Computed values

compound  space group  theory  remark  result
Cu2P4SiSn  Aem2  PET-OMAD-S (machine-learned potential)  -  unit cell volume (32 atoms) 607.4 Å³
K2O3RbV  P213  PBE+U  -  conventional cell volume (28 atoms) 674.5 Å³
B4UW  Cmmm  DFT-r2SCAN  doubtful  volume of the unit cell 254.1 Å³; number of formula units Z 4; volume per atom 10.59 Å³
Heusler Au2GdIn  -  SevenNet-l3i5 (machine-learned potential)  -  cell volume V 351.6 Å³; number of atoms in the cell 16
IrRu3Sc2  R-3m  SevenNet-l3i5 (machine-learned potential)  -  unit cell volume (hexagonal axes) 299.2 Å³; number of atoms in the cell 18
Ag3Bi2Na3  R-3m  MACE-MPA-0 (machine-learned potential)  -  unit cell volume (hexagonal axes, 24 atoms) 660.1 Å³
Cd4HgTe8Zn3  C2  PET-OMat-S (machine-learned potential)  -  unit-cell volume 1079 Å³; number of atoms in the cell 32; volume per atom 33.71 Å³
BiZr  P63/mmc  DFT-PBEsol  -  unit-cell volume (Z = 4) 207.6 Å³; volume per atom 25.95 Å³
Mg3BiPAs2  P-6m2  DFT-PBEsol  -  unit cell volume 204.6 Å³; number of formula units Z 1; volume per atom 29.23 Å³
AlCuNiRu  P4mm  MACE-MPA-0 (machine-learned potential)  -  cell volume V 49.66 Å³; number of atoms in the cell 4
Cs2Fe2AsP  P4mm  DFT-r2SCAN  -  conventional cell volume 208.6 Å³; number of atoms in the cell 6
Au4CsTh  P6/mmm  DFT-r2SCAN  -  volume of the unit cell (Z = 1) 175.1 Å³
Be2Ni3Si  P-3m1  DFT-PBEsol  -  unit-cell volume 56.64 Å³; number of atoms in the cell 6
GeNbRu  P-6m2  DFT-HSE06  -  unit cell volume 45.40 Å³; number of atoms in the cell 3
Os4P12Pu  Im-3  DFT-r2SCAN  -  cell volume 528.0 Å³; number of formula units Z 2
Al7Ba2Ga  P-4m2  HSE03  -  volume of the conventional unit cell 234.0 Å³; number of formula units Z 1
Hf2TiSb  P4/mmm  DFT-r2SCAN  -  cell volume V 82.65 Å³; number of formula units Z 1
Au2Ca2PSb  P3m1  DFT-HSE06  -  volume of the conventional unit cell 140.2 Å³; number of formula units Z 1; volume per atom 23.36 Å³
CI2Se4  Pna21  r2SCAN+rVV10  doubtful: it relaxed to a cell whose proportions differ from the given one's by over 8%  cell volume V (28 atoms) 834.6 Å³; volume per atom 29.81 Å³
Cu2SSe3  Pm  DFT-r2SCAN  -  unit cell volume 112.7 Å³; number of formula units Z 1; volume per atom 18.78 Å³
GePbSn2  P3m1  PET-MAD-S 1.6 (machine-learned potential)  -  unit-cell volume (Z = 1) 135.2 Å³; volume per atom 33.79 Å³
AlCuNi2  Pmm2  DFT-PBEsol  -  conventional cell volume (Z = 1) 45.29 Å³
antiperovskite Sr3SnO  Pm-3m  DFT-r2SCAN  -  conventional cell volume (Z = 1) 136.3 Å³
FeC6N2H4Br2  Pmc21  r2SCAN+rVV10  -  cell volume V (30 atoms) 427.8 Å³